Computed values

Formula & Symmetry & Functional & Result \\
\hline
CSe$_{2}$ (carbon diselenide) & R$\bar{3}$m, No. 166 & r²SCAN+D3(BJ) & unit cell volume (hexagonal axes) 269.7 Å³; number of formula units Z 3; volume per atom 29.96 Å³ \\
zinc-blende gallium bismuthide & - & PBEsol+SOC & unit cell volume 257.7 Å³; number of formula units Z 4; volume per atom 32.21 Å³ \\
Li4BrCl3 & Pm-3m & LAK & cell volume V 142.0 Å³; number of atoms in the cell 8; volume per atom 17.76 Å³ \\
NiRu$_{2}$ & P$\bar{3}$m1, No. 164 & DFT (LDA) & conventional cell volume (3 atoms) 36.91 Å³ \\
NaIn$_{2}$Bi & Pmma, No. 51 & r²SCAN+rVV10 & conventional cell volume 214.2 Å³; number of atoms in the cell 8; volume per atom 26.77 Å³ \\
corundum-type vanadium sesquioxide & R$\bar{3}$c, No. 167 & revTPSS & cell volume (hexagonal axes) 294.3 Å³; number of atoms in the cell 30; volume per atom 9.810 Å³ \\
VSnS$_{4}$ & P2/m, No. 10 & DFT (LDA) & cell volume (Z = 1) 111.9 Å³; volume per atom 18.65 Å³ \\
Au2InSn3 & P-4m2 & MS2 & cell volume V 144.9 Å³; number of atoms in the cell 6 \\
Hf$_{2}$N$_{2}$Te & P6$_{3}$/mmc, No. 194 & DFT-r2SCAN & volume of the unit cell 163.1 Å³; number of atoms in the cell 10 \\
BaCa2Ta2O8 & R3m & WC & unit cell volume (hexagonal axes, Z = 3) 600.9 Å³ \\
CoNiCuAl3 & Cmcm & DFT (LDA) & volume of the unit cell (Z = 4) 282.8 Å³ \\
Hf$_{3}$Nb$_{2}$Ga$_{3}$ & P6$_{3}$/mcm, No. 193 & DFT-r2SCAN & volume of the unit cell 293.9 Å³; number of formula units Z 2; volume per atom 18.37 Å³ \\
B$_{4}$PAsSb$_{2}$ & Pmm2, No. 25 & DFT-r2SCAN & cell volume (8 atoms) 122.0 Å³ \\
SrInO$_{3}$ & Pm$\bar{3}$m, No. 221 & SOGGA & cell volume V (5 atoms) 70.69 Å³; volume per atom 14.14 Å³ \\
GaAlB$_{2}$P$_{4}$ & Pm, No. 6 & DFT-r2SCAN & unit-cell volume 127.5 Å³; number of formula units Z 1 \\
OsSi2 & P4/mmm & SevenNet-l3i5 (machine-learned potential) & unit cell volume (3 atoms) 44.14 Å³; volume per atom 14.71 Å³ \\
Cs2GeBr4 & I4/mmm & DFT-r2SCAN & unit-cell volume (14 atoms) 552.9 Å³; volume per atom 39.50 Å³ \\
Bi4SSeTe4 & Cm & rVV10 & volume of the unit cell 666.6 Å³; number of formula units Z 2 \\
Ca3FeRhO6 & R-3c & DFT-r2SCAN & volume of the conventional unit cell (hexagonal axes, 66 atoms) 779.5 Å³ \\
GeSb$_{2}$Te$_{4}$ (GST124) & R$\bar{3}$m, No. 166 & DFT (LDA) & volume of the conventional unit cell (hexagonal axes, Z = 3) 603.9 Å³ \\
Au$_{3}$Cu$_{2}$ & Fmmm, No. 69 & SevenNet-0 (machine-learned potential) & cell volume 312.9 Å³; number of atoms in the cell 20; volume per atom 15.64 Å³ \\
VCoRhCu & F-43m & DFT-r2SCAN & unit cell volume 195.8 Å³; number of atoms in the cell 16; volume per atom 12.24 Å³ \\
AgZn3ScSe5 & Pmn21 & r²SCAN+rVV10 & unit cell volume 446.8 Å³; number of formula units Z 2 \\
La$_{3}$NbO$_{7}$ & Cmcm, No. 63 & DFT-PBEsol & unit cell volume (44 atoms) 642.4 Å³ \\
K$_{2}$Ti$_{4}$O$_{9}$ (potassium tetratitanate) & C2/m, No. 12 & SevenNet-l3i5 (machine-learned potential) & unit cell volume 828.4 Å³; number of formula units Z 4 \\
CeAg2I8 & C2/m & r²SCAN+rVV10 & volume of the unit cell (Z = 2) 916.1 Å³; volume per atom 41.64 Å³ \\
MoZnAl$_{2}$ & I4/mmm, No. 139 & DFT-r2SCAN & volume of the unit cell 117.0 Å³; number of atoms in the cell 8 \\
ordered Zn$_{0.5}$Hg$_{0.5}$TiO$_{3}$ & R3, No. 146 & MACE-MPA-0 (machine-learned potential) & unit cell volume (hexagonal axes, 30 atoms) 349.3 Å³ \\
Rb$_{2}$MgH$_{4}$ & I4/mmm, No. 139 & DFT-HSE06 & cell volume V (14 atoms) 244.6 Å³ \\
RhAuSn$_{2}$ & P$\bar{3}$m1, No. 164 & PET-OMat-S (machine-learned potential) & unit cell volume 85.43 Å³; number of formula units Z 1 \\
Cd$_{2}$Hg$_{4}$Te$_{3}$SSe$_{2}$ & P1, No. 1 & Stillinger-Weber (force field) & cell volume 361.7 Å³; number of formula units Z 1 \\
Ga$_{2}$Al$_{2}$BiSb$_{3}$ & C2, No. 5 & PET-MAD-S 1.6 (machine-learned potential) & volume of the unit cell (Z = 2) 479.1 Å³ \\